According to HSE06 hybrid DFT, Mn2ZrF8 [I-4, tetragonal] has an optical dielectric constant of 2.44, a refractive index of 1.56, a birefringence Δn of 0.006, a reflectivity below the band gap of 0.048 and an electronic part of the polarisability (α_el) of 10.5 Å³ per formula unit.
According to r2SCAN and HSE06, berthierite (FeSb2S4) [Pnma, orthorhombic] has an optical dielectric constant of 9.58, a lattice contribution to the permittivity ε_latt of 20.3, a refractive index of 3.09, a birefringence Δn of 0.570, a reflectivity below the band gap of 0.262 and an electronic part of the polarisability (α_el) of 27.7 Å³ per formula unit.
At the HSE06 hybrid DFT level, Ag5InF8 [C2/m, monoclinic] shows an optical dielectric constant of 2.74, a refractive index of 1.65, a birefringence Δn of 0.016, a reflectivity below the band gap of 0.061 and an electronic part of the polarisability (α_el) of 19.2 Å³ per formula unit.
According to HSE06 hybrid DFT, Y3O3Se [R-3, rhombohedral] has an optical dielectric constant of 6.23, a refractive index of 2.50, a birefringence Δn of 0.097, a reflectivity below the band gap of 0.183 and an electronic part of the polarisability (α_el) of 19.2 Å³ per formula unit.
At the HSE06 hybrid DFT level, CrNb3(PO4)6 [R3] shows an optical dielectric constant of 3.16, a refractive index of 1.78, a birefringence Δn of 0.032, a reflectivity below the band gap of 0.078 and an electronic part of the polarisability (α_el) of 47.5 Å³ per formula unit.
According to r2SCAN and r2SCAN+rVV10, TeSe2O6 [R3, rhombohedral] (remark: has imaginary modes) has an optical dielectric constant of 4.92, a refractive index of 2.22, a birefringence Δn of 0.361, a reflectivity below the band gap of 0.143, an electronic part of the polarisability (α_el) of 18.7 Å³ per formula unit and a highest polar longitudinal optical phonon frequency of 803 1/cm.
According to HSE06 hybrid DFT, Na2Cu2Si4O11 [P-1] has an optical dielectric constant of 2.42, a refractive index of 1.55, a birefringence Δn of 0.094, a reflectivity below the band gap of 0.047 and an electronic part of the polarisability (α_el) of 20.1 Å³ per formula unit.
At the HSE06 hybrid DFT level, C14H8CuF4N4O4 [P-1, triclinic] shows an optical dielectric constant of 2.62, a refractive index of 1.62, a birefringence Δn of 0.272, a reflectivity below the band gap of 0.056 and an electronic part of the polarisability (α_el) of 30.2 Å³ per formula unit.
According to r2SCAN meta-GGA, La2Ti2O5Se2 [C2/m, monoclinic] has an optical dielectric constant of 6.62, a lattice contribution to the permittivity ε_latt of 27.0, a refractive index of 2.57, a birefringence Δn of 0.209, a reflectivity below the band gap of 0.194 and an electronic part of the polarisability (α_el) of 29.5 Å³ per formula unit.
At the r2SCAN meta-GGA level, ErZnAsO [P4/nmm, tetragonal] shows an optical dielectric constant of 8.91, a lattice contribution to the permittivity ε_latt of 16.8, a refractive index of 2.98, a birefringence Δn of 0.435, a reflectivity below the band gap of 0.248 and an electronic part of the polarisability (α_el) of 11.6 Å³ per formula unit.
According to r2SCAN meta-GGA, TbBS3 [Pna21] has an optical dielectric constant of 6.24, a lattice contribution to the permittivity ε_latt of 6.93, a refractive index of 2.50, a birefringence Δn of 0.078, a reflectivity below the band gap of 0.183 and an electronic part of the polarisability (α_el) of 14.6 Å³ per formula unit.
At the HSE06 hybrid DFT level, Cs2CoO3 [Cmce] shows an optical dielectric constant of 3.66, a refractive index of 1.91, a birefringence Δn of 0.157, a reflectivity below the band gap of 0.098 and an electronic part of the polarisability (α_el) of 14.6 Å³ per formula unit.
At the HSE06 hybrid DFT level, Al3BC3 [P6_3/mmc, hexagonal] shows an optical dielectric constant of 5.99, a refractive index of 2.45, a birefringence Δn of 0.472, a reflectivity below the band gap of 0.176 and an electronic part of the polarisability (α_el) of 11.8 Å³ per formula unit.
According to r2SCAN and HSE06, NiAlCr4S8 [F-43m, cubic] has an optical dielectric constant of 8.55, a lattice contribution to the permittivity ε_latt of 2.12, a refractive index of 2.92, a birefringence Δn of 0.000, a reflectivity below the band gap of 0.240 and an electronic part of the polarisability (α_el) of 41.3 Å³ per formula unit.
At the r2SCAN+U+rVV10 and HSE06 level, CsVI3 [P6_3/mmc, hexagonal] shows an optical dielectric constant of 3.78, a lattice contribution to the permittivity ε_latt of 3.07, a refractive index of 1.94, a birefringence Δn of 0.078, a reflectivity below the band gap of 0.103 and an electronic part of the polarisability (α_el) of 22.1 Å³ per formula unit.
At the HSE06 hybrid DFT level, CuZn3O(PO4)2 [C2/m, monoclinic] shows an optical dielectric constant of 3.15, a refractive index of 1.77, a birefringence Δn of 0.042, a reflectivity below the band gap of 0.078 and an electronic part of the polarisability (α_el) of 16.5 Å³ per formula unit.
At the HSE06 hybrid DFT level, Ca2ZrTiO6 [P2_1/c, monoclinic] shows an optical dielectric constant of 4.46, a refractive index of 2.11, a birefringence Δn of 0.012, a reflectivity below the band gap of 0.128 and an electronic part of the polarisability (α_el) of 15.4 Å³ per formula unit.
At the HSE06 hybrid DFT level, PtAsP [P2_13, cubic] shows an optical dielectric constant of 18.4, a refractive index of 4.29, a birefringence Δn of 0.000, a reflectivity below the band gap of 0.387 and an electronic part of the polarisability (α_el) of 10.3 Å³ per formula unit.
According to r2SCAN meta-GGA, Sm2TiO5 [Pnma] has an optical dielectric constant of 4.20, a lattice contribution to the permittivity ε_latt of 11.5, a refractive index of 2.05, a birefringence Δn of 0.039, a reflectivity below the band gap of 0.119 and an electronic part of the polarisability (α_el) of 14.0 Å³ per formula unit.
According to HSE06 hybrid DFT, SrAgSbTe3 [P2_1/m, monoclinic] has an optical dielectric constant of 12.3, a refractive index of 3.50, a birefringence Δn of 0.644, a reflectivity below the band gap of 0.309 and an electronic part of the polarisability (α_el) of 35.5 Å³ per formula unit.
According to HSE06 hybrid DFT, Ba2Sm2Fe4O11 [Cmmm, orthorhombic] has an optical dielectric constant of 5.11, a refractive index of 2.26, a birefringence Δn of 0.050, a reflectivity below the band gap of 0.149 and an electronic part of the polarisability (α_el) of 33.1 Å³ per formula unit.
At the r2SCAN meta-GGA level, Ca2ZnO3 [Immm, orthorhombic] (remark: has imaginary modes) shows an optical dielectric constant of 3.96, a refractive index of 1.99, a birefringence Δn of 0.034, a reflectivity below the band gap of 0.110, an electronic part of the polarisability (α_el) of 8.80 Å³ per formula unit and a highest polar longitudinal optical phonon frequency of 593 1/cm.
According to HSE06 hybrid DFT, YZnSbO [P4/nmm, tetragonal] has an optical dielectric constant of 10.0, a refractive index of 3.16, a birefringence Δn of 0.491, a reflectivity below the band gap of 0.270 and an electronic part of the polarisability (α_el) of 14.0 Å³ per formula unit.
At the r2SCAN+U and HSE06 level, kagome-staircase Mn3V2O8 shows an optical dielectric constant of 4.64, a lattice contribution to the permittivity ε_latt of 7.40, a refractive index of 2.15, a birefringence Δn of 0.043, a reflectivity below the band gap of 0.134 and an electronic part of the polarisability (α_el) of 20.2 Å³ per formula unit.